First-principles data

## ullmannite-type NiSbSe
r2SCAN+rVV10 results
unit cell volume: 223.9 Å³
number of atoms in the cell: 12
volume per atom: 18.66 Å³

## Y2PtCu (P4/mmm)
r2SCAN+D3(BJ)-ATM results
unit cell volume: 82.68 Å³
number of atoms in the cell: 4
volume per atom: 20.67 Å³

## CuAg3O4 (Fmmm)
HSE06 hybrid DFT results
remark: doubtful: it relaxed to a cell whose proportions differ from the given one's by over 8%
unit cell volume: 454.5 Å³
number of formula units Z: 4

## KCuZrSe3 (Cmcm)
r2SCAN meta-GGA results
unit cell volume: 584.2 Å³
number of atoms in the cell: 24

## PdCoO2 delafossite
MACE-MPA-0 (machine-learned potential) results
unit cell volume (hexagonal axes, Z = 3): 131.8 Å³

## Hg4Te2SeS (Cm)
GGA-PBEsol results
unit cell volume: 540.9 Å³
number of formula units Z: 2

## MgCd2ZnS2O2 (Pm)
PBE0-1/3 results
unit cell volume: 143.2 Å³
number of formula units Z: 1

## In3AlN4 (Pmm2)
GGA-PBEsol results
unit cell volume: 112.6 Å³
number of formula units Z: 1

## SrCaAuZn (Amm2)
DFT-LDA results
unit cell volume (Z = 2): 207.2 Å³

## Pd5InAs (P4/mmm)
r2SCAN meta-GGA results
unit cell volume (Z = 1): 113.1 Å³

## rock-salt ScS (Fm-3m)
GGA-PBE results
unit cell volume (Z = 4): 141.8 Å³
volume per atom: 17.72 Å³

## KNaCu2Se2 (P-3m1)
GGA-PBEsol results
unit cell volume: 129.4 Å³
number of atoms in the cell: 6

## In5AsSb4 (Imm2)
r2SCAN meta-GGA results
unit cell volume: 676.0 Å³
number of atoms in the cell: 20
volume per atom: 33.80 Å³

## Sc2YInO6 (Cm)
GGA-PBEsol results
unit cell volume (20 atoms): 259.8 Å³

## Rh5Pt (Cmmm)
r2SCAN+rVV10 results
unit cell volume (Z = 2): 166.0 Å³

## Sn2GeSi (R3m)
GGA-PBE results
unit cell volume (hexagonal axes, 12 atoms): 350.6 Å³
volume per atom: 29.22 Å³

## ReC (Pm-3m)
r2SCAN meta-GGA results
unit cell volume (Z = 3): 69.42 Å³

## Zr3TiO4S4 (P4mm)
HSE06 hybrid DFT results
unit cell volume: 157.2 Å³
number of atoms in the cell: 12

## Pd5Ag (P4/mmm)
r2SCAN meta-GGA results
unit cell volume: 92.03 Å³
number of atoms in the cell: 6

## Sc3Co6CdIn2 (C2/m)
BEEF-vdW results
unit cell volume (24 atoms): 363.1 Å³
volume per atom: 15.13 Å³

## fcc Cs
revPBE+D3 results
unit cell volume: 474.6 Å³
number of atoms in the cell: 4

## CsK2YNb2O8 (P-3m1)
GGA-PBEsol results
unit cell volume (Z = 1): 254.6 Å³
volume per atom: 18.18 Å³

## ZnBeO2 (Pmc21)
r2SCAN meta-GGA results
unit cell volume: 72.48 Å³
number of atoms in the cell: 8

## Ba2SrCaBi2 (P-4m2)
DFT-LDA results
unit cell volume: 226.9 Å³
number of atoms in the cell: 6